First-principles data

Y₃Cu₂Zn₂P₅ (space group R3̄m) / r2SCAN / crystal density 5.06 g/cm³ / energy relative to the most stable decomposition products 11 meV atom⁻¹ / E_coh per atom 4.40 eV per atom / DOS(EF) 0.09 per eV per atom
VOF₂ (space group I4₁) / r2SCAN+U / crystal density 2.42 g/cm³; vs experiment: VOF2 (phase not stated): density 3.396 g/cm³ (293 K, pycnometry)
Mo2Si3 (space group I4/mmm) / r2SCAN / crystal density 6.75 g/cm³ / energy relative to the most stable decomposition products 198 meV atom⁻¹ / E_coh per atom 5.30 eV per atom / DOS(EF) 0.67 per eV per atom
Li₂MgTa₂O₇ (space group P1̄) / r2SCAN / crystal density 6.05 g/cm³ / energy relative to the most stable decomposition products 29 meV atom⁻¹ / E_coh per atom 6.31 eV per atom
LiPdBe (space group P4mm) / r2SCAN / crystal density 5.20 g/cm³ / E_coh per atom 3.49 eV per atom / DOS(EF) 0.30 per eV per atom
TlPtF₃ (space group Pm3̄m) / r2SCAN / crystal density 9.11 g/cm³ / energy relative to the most stable decomposition products 316 meV atom⁻¹ / E_coh per atom 3.44 eV per atom
BaVO3 (space group I4/mcm) / r2SCAN+U / crystal density 6.30 g/cm³
TlLaO₃ (space group R3̄) / r2SCAN / crystal density 8.14 g/cm³ / E_coh per atom 5.07 eV per atom
KNb2(CN)6 (space group Amm2) / r2SCAN / crystal density 1.71 g/cm³ / E_coh per atom 5.74 eV per atom
Tl₃CdSbO₅ (space group P1̄) / r2SCAN+rVV10 / crystal density 8.66 g/cm³ / E_coh per atom 3.71 eV per atom
LuOF (space group P4/nmm) / vdW-DF-cx / crystal density 8.93 g/cm³ / energy relative to the most stable decomposition products 97 meV atom⁻¹
MgMoO₃(SeO₃) (space group R3̄) / r2SCAN+U / crystal density 3.91 g/cm³
chalcopyrite CuGaSe₂ / r2SCAN / crystal density 5.54 g/cm³ / energy relative to the most stable decomposition products -42 meV atom⁻¹ / E_coh per atom 3.52 eV per atom; vs experiment: density 5.56 g/cm³ (chalcopyrite), cohesive energy 3.456 eV per atom (mass spectrometry)
ScNi₄Be (space group Cmmm) / r2SCAN / crystal density 6.74 g/cm³ / energy relative to the most stable decomposition products 53 meV atom⁻¹ / E_coh per atom 4.77 eV per atom / DOS(EF) 0.62 per eV per atom
Mg₃InSb₃ (space group C222₁) / r2SCAN / crystal density 4.20 g/cm³ / energy relative to the most stable decomposition products 60 meV atom⁻¹ / E_coh per atom 2.55 eV per atom
BiAu3I6 (space group P312) / r2SCAN+rVV10 / crystal density 7.00 g/cm³ / E_coh per atom 2.46 eV per atom
monazite NdPO₄ / r2SCAN / crystal density 5.39 g/cm³ / energy relative to the most stable decomposition products -174 meV atom⁻¹; vs experiment: density 5.43 g/cm³ (monazite, natural mineral, calculated from cell)
RbAg₃S₂ (space group P3̄m1) / r2SCAN / crystal density 4.52 g/cm³ / energy relative to the most stable decomposition products 2 meV atom⁻¹ / E_coh per atom 3.04 eV per atom
LuMnFeO₄ (space group R3m) / r2SCAN+U+rVV10 / crystal density 6.66 g/cm³ / energy relative to the most stable decomposition products 37 meV atom⁻¹
LiMgF₃ (space group R3̄) / PBEsol / crystal density 2.86 g/cm³
double perovskite Ba₂LuTaO₆ / r2SCAN / crystal density 8.19 g/cm³ / energy relative to the most stable decomposition products -100 meV atom⁻¹ / E_coh per atom 6.83 eV per atom
ordered NiGe₀.₂₅Si₀.₇₅ (space group Pm) / PBEsol / crystal density 6.697 g/cm³ / average nearest-neighbour interatomic distance 2.278 Å / a 5.190 Å / lattice constant b 3.337 Å / c-axis lattice parameter 5.606 Å / β (conventional cell) 90.08 °
defect chalcopyrite CdIn2Te4 (space group I-4) / r2SCAN+rVV10 / crystal density 5.73 g/cm³ / energy relative to the most stable decomposition products -18 meV atom⁻¹ / E_coh per atom 2.85 eV per atom; vs experiment: density 5.9 g/cm³ (defect chalcopyrite)
LiZnGa (space group P-6m2) / r2SCAN / crystal density 5.05 g/cm³ / energy relative to the most stable decomposition products 24 meV atom⁻¹ / E_coh per atom 2.20 eV per atom / DOS(EF) 0.23 per eV per atom